Computed values

1. Mg6PtZn5 (space group P2/m): r2SCAN states at the Fermi level per eV per atom of its element (Pt 5d) 0.13, states at the Fermi level per eV per atom of its element (Zn 3d) 0.004
2. Sc$_3$CoGa$_5$ (space group P$\bar{6}$2m): r2SCAN states at the Fermi level per eV per atom of its element (Sc 3d) 0.40, states at the Fermi level per eV per atom of its element (Co 3d) 0.51, states at the Fermi level per eV per atom of its element (Ga 4s) 0.017, states at the Fermi level per eV per atom of its element (Ga 4p) 0.18